- AlGaAs (Al fraction 0.625)/InAlP (In fraction 0.5) heterojunction (substrate: GaAs(001)): HSE06 + SOC computed E$_{g}$(Al$_{0.625}$Ga$_{0.375}$As) 1.95 eV, computed E$_{g}$(In$_{0.5}$Al$_{0.5}$P) 2.20 eV
- AlGaN (Al fraction 0.1875)/InAlN (In fraction 0.25) heterojunction (substrate: GaN(0001)): HSE06 + SOC computed E$_{g}$(Al$_{0.1875}$Ga$_{0.8125}$N) 3.57 eV, computed E$_{g}$(In$_{0.25}$Al$_{0.75}$N) 3.57 eV
- InGaN (In fraction 0.25)/InAlN (In fraction 0.25) heterojunction (substrate: In$_{0.3125}$Ga$_{0.6875}$N(0001)): HSE06 + SOC computed E$_{g}$(In$_{0.25}$Ga$_{0.75}$N) 2.229 eV, computed E$_{g}$(In$_{0.25}$Al$_{0.75}$N) 3.371 eV